## Li2V5O12 (space group P1, No. 1)
r2SCAN+U results
remark: the magnetic order is undecided
largest atomic magnetic moment: 0.83 μ_B
net magnetization: 0.14 T
energy change from FM to the most stable non-FM ordering: 0.0 meV per magnetic atom

## Cr2O5 (space group C2/m, No. 12)
HSE06 results
largest atomic magnetic moment: 0.75 μ_B
net magnetization: 0.00 T